First-principles data

formula & symmetry & functional & result \\
\hline
YCoAl4 & Pmma & r2SCAN & interband ε2 (3 eV) 19; interband ε2 (5 eV) 8.6 \\
orthorhombic Cu5Au6Zn & Immm & r2SCAN & interband ε2 (0.5 eV) 20; interband ε2 (0.75 eV) 12; interband ε2 (1 eV) 6.5; interband ε2 (1.25 eV) 3.1; interband ε2 (1.5 eV) 2.0; interband ε2 (2 eV) 4.7 \\
orthorhombic Fe3Ni & Immm & r2SCAN & interband ε2 (0.5 eV) 44; interband ε2 (0.75 eV) 26; interband ε2 (1 eV) 22; interband ε2 (1.25 eV) 20; interband ε2 (1.5 eV) 19; interband ε2 (2 eV) 15 \\
Mn2NiAl & I-4m2 & r2SCAN & interband ε2 (3 eV) 18; interband ε2 (5 eV) 8.3 \\
tetragonal La5HgTe4 & I4/m & r2SCAN+rVV10 & interband ε2 (3 eV) 4.8; interband ε2 (5 eV) 7.5 \\
tetragonal VWRh6 & P4/mmm & r2SCAN & interband ε2 (0.5 eV) 19; interband ε2 (0.75 eV) 50; interband ε2 (1 eV) 74; interband ε2 (1.25 eV) 70; interband ε2 (1.5 eV) 64; interband ε2 (2 eV) 60 \\
hexagonal Mg3RhAl3Ge2 & P-62m & r2SCAN & interband ε2 (0.5 eV) 7.9; interband ε2 (0.75 eV) 13; interband ε2 (1 eV) 18; interband ε2 (1.25 eV) 19; interband ε2 (1.5 eV) 19; interband ε2 (2 eV) 23 \\
orthorhombic Hf5Rh6In & Immm & r2SCAN & interband ε2 (0.5 eV) 92; interband ε2 (0.75 eV) 43; interband ε2 (1 eV) 26; interband ε2 (1.25 eV) 20; interband ε2 (1.5 eV) 16; interband ε2 (2 eV) 14 \\
monoclinic Sr3Pt2Ge4 & C2/m & r2SCAN & interband ε2 (0.5 eV) 27; interband ε2 (0.75 eV) 29; interband ε2 (1 eV) 24; interband ε2 (1.25 eV) 29; interband ε2 (1.5 eV) 18; interband ε2 (2 eV) 12 \\
monoclinic IrAg2Ga8 & C2/m & r2SCAN & interband ε2 (0.5 eV) 65; interband ε2 (0.75 eV) 49; interband ε2 (1 eV) 42; interband ε2 (1.25 eV) 42; interband ε2 (1.5 eV) 36; interband ε2 (2 eV) 37 \\
tetragonal CaFeRuSi2 & I-4m2 & r2SCAN & interband ε2 (3 eV) 12; interband ε2 (5 eV) 6.4 \\
rhombohedral Ba4Pt2Cl & R-3m & r2SCAN+rVV10 & interband ε2 (0.5 eV) 14; interband ε2 (0.75 eV) 16; interband ε2 (1 eV) 15; interband ε2 (1.25 eV) 19; interband ε2 (1.5 eV) 11; interband ε2 (2 eV) 3.3 \\
orthorhombic YRh2P & Cmcm & r2SCAN & interband ε2 (3 eV) 12; interband ε2 (5 eV) 7.4 \\
monoclinic Ti2Pd3Cu2 & C2/m & r2SCAN & interband ε2 (0.5 eV) 51; interband ε2 (0.75 eV) 38; interband ε2 (1 eV) 37; interband ε2 (1.25 eV) 32; interband ε2 (1.5 eV) 29; interband ε2 (2 eV) 26 \\
orthorhombic Ti2Ni3Ir3 & Pmmm & r2SCAN & interband ε2 (0.5 eV) 78; interband ε2 (0.75 eV) 49; interband ε2 (1 eV) 36; interband ε2 (1.25 eV) 33; interband ε2 (1.5 eV) 37; interband ε2 (2 eV) 46 \\
hexagonal PdPtSi & P-62m & r2SCAN & interband ε2 (0.5 eV) 25; interband ε2 (0.75 eV) 7.1; interband ε2 (1 eV) 14; interband ε2 (1.25 eV) 29; interband ε2 (1.5 eV) 32; interband ε2 (2 eV) 22 \\
Rb3Ag2PdBr9 & P-3m1 & r2SCAN+rVV10 & interband ε2 (0.5 eV) 23; interband ε2 (0.75 eV) 22; interband ε2 (1 eV) 14; interband ε2 (1.25 eV) 8.3; interband ε2 (1.5 eV) 5.7; interband ε2 (2 eV) 3.1 \\
tetragonal La2Ni4BiSb3 & P-4m2 & r2SCAN & interband ε2 (3 eV) 11; interband ε2 (5 eV) 11 \\
orthorhombic Mg2Zn4Ga5 & Immm & r2SCAN & interband ε2 (0.5 eV) 194; interband ε2 (0.75 eV) 133; interband ε2 (1 eV) 72; interband ε2 (1.25 eV) 58; interband ε2 (1.5 eV) 45; interband ε2 (2 eV) 26 \\
tetragonal MgNbPd6 & P4/mmm & r2SCAN & interband ε2 (3 eV) 20; interband ε2 (5 eV) 7.0 \\
orthorhombic Ca4Al3Si & Pmm2 & r2SCAN & interband ε2 (0.5 eV) 14; interband ε2 (0.75 eV) 13; interband ε2 (1 eV) 15; interband ε2 (1.25 eV) 21; interband ε2 (1.5 eV) 17; interband ε2 (2 eV) 16 \\
SrMg2Ag9 & R-3m & r2SCAN & interband ε2 (0.5 eV) 116; interband ε2 (0.75 eV) 57; interband ε2 (1 eV) 39; interband ε2 (1.25 eV) 18; interband ε2 (1.5 eV) 11; interband ε2 (2 eV) 4.4 \\
cubic Mg7Bi & Fm-3m & r2SCAN & interband ε2 (0.5 eV) 94; interband ε2 (0.75 eV) 78; interband ε2 (1 eV) 47; interband ε2 (1.25 eV) 38; interband ε2 (1.5 eV) 43; interband ε2 (2 eV) 27 \\
tetragonal MgRhAl5 & P4/mmm & r2SCAN & interband ε2 (0.5 eV) 32; interband ε2 (0.75 eV) 50; interband ε2 (1 eV) 41; interband ε2 (1.25 eV) 44; interband ε2 (1.5 eV) 48; interband ε2 (2 eV) 37 \\